1. Li3AlF6 (Fm-3m): r²SCAN+rVV10 (remark: without LO-TO splitting) highest zone-center phonon 659 cm⁻¹
2. In2Al2AsSb3 (Pmm2): PBEsol (remark: without LO-TO splitting) highest zone-center phonon 322 cm⁻¹
3. L12 YPt$_3$, -1% biaxial strain in the (001) plane: PBEsol (remark: without LO-TO splitting) highest zone-center phonon 209 cm⁻¹
4. Zn2SeTe (P3m1): PBE (remark: without LO-TO splitting) highest zone-center phonon 197 cm⁻¹
5. rhombohedral ordered CdSe$_{0.5}$Te$_{0.5}$ (R3m): PBEsol (remark: without LO-TO splitting) highest zone-center phonon 176 cm⁻¹
6. antifluorite K$_2$Se (Fm$\bar{3}$m): PBEsol (remark: without LO-TO splitting) highest zone-center phonon 124 cm⁻¹
7. TlAsTe2 (P2/c): r2SCAN (remark: without LO-TO splitting) highest zone-center phonon 170 cm⁻¹
8. triclinic CaNbVO$_6$ (P1): PBEsol (remark: without LO-TO splitting) highest zone-center phonon 883 cm⁻¹
9. B2 ScAg (Pm-3m), +3% uniaxial strain along [001]: r2SCAN (remark: without LO-TO splitting) highest zone-center phonon 163 cm⁻¹
10. trigonal TaHfC$_2$ (P$\bar{3}$m1): PBEsol (remark: without LO-TO splitting) highest zone-center phonon 647 cm⁻¹
11. hexagonal Al$_2$CGe (P6$_3$/mmc): AM05 (remark: without LO-TO splitting) highest zone-center phonon 606 cm⁻¹
12. orthorhombic CaSSe$_4$ (Cmcm): PBEsol (remark: without LO-TO splitting) highest zone-center phonon 369 cm⁻¹